DFT results

r2SCAN+rVV10 gives monoclinic MgSn4Se5 [C2/m, monoclinic] a total magnetic moment per atom of 0.00 μ_B/atom.
r²SCAN predicts that orthorhombic CaB2C6 [Fmm2, orthorhombic] has a constant-volume specific heat capacity at 298 K of 0.736 kJ/(kg K).
r²SCAN gives a neutral Zr vacancy in Zr2CS MAX phase [P63/mmc] (Zr-rich) an unrelaxed E_form of 4.95 eV and a change in total magnetic moment of 0.0 μB.
r²SCAN gives orthorhombic CaAuGa [Pnma, orthorhombic] a λ at the reflectance dip of 620 nm and a R at the reflectance dip of 49 %.
r²SCAN predicts that Tb2IrZn [P21/m] (remark: 4f moments left out) has a total magnetic moment per atom of 0.00 μ_B/atom.
r²SCAN gives rhombohedral Na3Ho3HfS8 [R-3m, rhombohedral] (remark: 4f levels left out) an energy above hull (E_hull) of 0.0 meV atom⁻¹, a D_calc of 4.74 g/cc and an E_form (SOC) of -2.077 eV/atom.
r²SCAN predicts that trigonal BaRhRuO6 [P312, trigonal] has a phonon free energy Fph(50 K) of 65 meV atom⁻¹, a phonon free energy Fph(100 K) of 62 meV atom⁻¹, a phonon free energy Fph(200 K) of 52 meV atom⁻¹, a phonon free energy Fph(298 K) of 34 meV atom⁻¹, a phonon free energy Fph(600 K) of -58 meV atom⁻¹ and a phonon free energy Fph(1000 K) of -235 meV atom⁻¹.
r²SCAN predicts that trigonal LaFeN2 [P3121, trigonal] has a conduction-band effective mass parallel to the ab plane of 2.3 m_e and an electron effective mass along c of 6.5 m_e.
PET-OMat-S (machine-learned potential) predicts that trigonal Ga2AlAs3 [P3m1, trigonal] (+3.6% biaxial strain in the (0001) plane) has a lowest zone-center optical phonon frequency (negative if imaginary) of 38.92 cm-1.
r2SCAN+U+rVV10 predicts that tetragonal K6FeBr8 [I4/mmm, tetragonal] has an in-plane (ab) hole effective mass of 46 m_e and an effective mass of holes in the c direction of 31 m_e.
r²SCAN predicts that the tetragonal Pt8Ge(411) surface [I4/mmm, tetragonal] has a work function φ of 5.41 eV.
r²SCAN gives MgNiSn2 [Cmmm] a R(450 nm) of 60 %, a R(550 nm) of 55 %, a R(633 nm) of 55 % and a R(650 nm) of 55 %.
r2SCAN+rVV10 gives orthorhombic PbS [Cmcm, orthorhombic] (remark: elastically unstable) a single-crystal elastic constant C11 of 95.0 GPa, a single-crystal elastic constant C12 of 7.0 GPa, a single-crystal elastic constant C13 of 52.1 GPa, a single-crystal elastic constant C22 of 57.3 GPa, a single-crystal elastic constant C23 of 17.8 GPa and a single-crystal elastic constant C33 of 92.4 GPa.
r2SCAN+U predicts that Ga2VO4 [Imma] (at 300 K) has a phononic part of the thermal conductivity of 24 W/(m·K), a lattice thermal conductivity without isotope scattering of 24 W/(m·K), a κ_lat (grain size 100 nm) of 11 W/(m·K), a thermal diffusivity of the lattice of 8.0 mm²/s, a volumetric heat capacity at constant volume of 2.99 MJ/(m³ K) and a heat-capacity-weighted anharmonic linewidth-to-frequency ratio in percent of 1.1.
r2SCAN+rVV10 predicts that monoclinic CsLu5Se8 [C2/m, monoclinic] has an energy above hull (E_hull) of 4 meV atom⁻¹, a cohesive energy of 5.31 eV/atom and a D_calc of 6.89 g/cc.
r²SCAN predicts that tetragonal TiPt6Sn [P4/mmm, tetragonal] has a lattice parameter along the a axis of 3.967 Å, a c lattice constant of 7.982 Å, a D_calc of 17.68 g/cc and a mean nearest-neighbor separation of 2.760 Å.
r²SCAN gives cubic TaNi4Pd [F-43m, cubic] a Ta local moment of -0.07 μB and a Ni local moment of 0.22 μB.
r²SCAN predicts that tetragonal MnPd5Ag2 [I4/mmm, tetragonal] has a log-log slope of magnetic moment versus volume of 0.29 and a bulk modulus of 149 GPa.
r²SCAN predicts that cubic Sr2P7Br [P213, cubic] has a first moment of the normalized strontium partial phonon density of states of 90 cm-1, a first moment of the normalized phosphorus partial phonon density of states of 286 cm-1 and a first moment of the normalized bromine partial phonon density of states of 70 cm-1.
r2SCAN+rVV10 gives monoclinic K3AcSc2Te6 [C2/m, monoclinic] a K 3p PDOS per atom integrated over occupied states of 6.0, a centroid of the occupied K 3p PDOS (E_VBM = 0) of -13.86 eV, a Sc 3d PDOS per atom integrated over occupied states of 1.6, a centroid of the occupied Sc 3d PDOS (E_VBM = 0) of -1.75 eV, an Ac 6d PDOS per atom integrated over occupied states of 1.9 and an Ac 5f PDOS per atom integrated over occupied states of 0.5.
GGA-PBEsol gives orthorhombic Gd2B3C2 [Cmmm, orthorhombic] a density of states within about 0.2 eV of the Fermi energy of 0.325 states/eV per atom, a spin polarization P close to the Fermi level of -5.77 % and a maximum local spin moment of 6.925 μB.
HSE06 gives monoclinic Ba2W3O10 [C2/m, monoclinic] a theoretical lowest direct bandgap of 0.95 eV.
r²SCAN predicts that tetragonal CaEuH2Cl2 [P4mm, tetragonal] has a Eu local moment of 6.69 μB.
r2SCAN with HSE06 band edges predicts that the v_Cd defect in orthorhombic Cd2GeP4 [Pnma, orthorhombic] (in the growth that favours it most) (remark: further charges may be stable) has a defect formation energy at the valence band maximum (q = 0) of 1.95 eV, a defect formation energy at the valence band maximum (q = -1) of 1.99 eV and a defect formation energy at the valence band maximum (q = -2) of 2.15 eV.
r2SCAN+SOC predicts that tetragonal Al2CO [P-4m2, tetragonal] has a magnitude of the valence-band spin splitting of 0.00 meV and a CB spin splitting of 0.00 meV.
r²SCAN gives double perovskite Ba2ScNbO6 a D_calc of 6.04 g/cc, an energy relative to competing phases of -88 meV atom⁻¹ and a cohesive energy of 6.58 eV/atom.
HSE06 gives orthorhombic RbBaAs [Pnma, orthorhombic] a theoretical lowest direct bandgap of 1.66 eV and a theoretical band gap with SOC of 1.66 eV.
HSE06 gives Na2AgCeBr8 [P-1] a largest sphere-integrated Ag moment magnitude of 0.32 μB and a largest sphere-integrated Br moment magnitude of 0.14 μB.
r²SCAN gives Rb2Li14Pb3O14 [Immm] a one-dimensional r.m.s. amplitude of vibration of rubidium atoms at 298 K of 0.139 Å, a one-dimensional r.m.s. amplitude of vibration of lithium atoms at 298 K of 0.109 Å, a one-dimensional r.m.s. amplitude of vibration of lead atoms at 298 K of 0.066 Å and a one-dimensional r.m.s. amplitude of vibration of oxygen atoms at 298 K of 0.088 Å.
r²SCAN predicts that tetragonal NiRuIrPt [P4mm, tetragonal] has a PDOS(EF) of nickel 3d orbitals per eV per atom of Ni of 1.28, a PDOS(EF) of ruthenium 4d orbitals per eV per atom of Ru of 0.93, a PDOS(EF) of iridium 5d orbitals per eV per atom of Ir of 0.65 and a PDOS(EF) of platinum 5d orbitals per eV per atom of Pt of 0.55.
r²SCAN gives Mg2CdO3 [P-3m1] a 298 K rms displacement ⟨u_c²⟩^(1/2) of magnesium atoms of 0.068 Å, an rms vibrational amplitude of magnesium in a direction perpendicular to c at 298 K of 0.070 Å, a 298 K rms displacement ⟨u_c²⟩^(1/2) of cadmium atoms of 0.066 Å, an rms vibrational amplitude of cadmium in a direction perpendicular to c at 298 K of 0.069 Å, a 298 K rms displacement ⟨u_c²⟩^(1/2) of oxygen atoms of 0.070 Å and an rms vibrational amplitude of oxygen in a direction perpendicular to c at 298 K of 0.071 Å.
r2SCAN+rVV10 gives the TaCoTe3 bilayer (remark: this method failed a lab check: work of separation) a work of separation of 0.327 J/m2.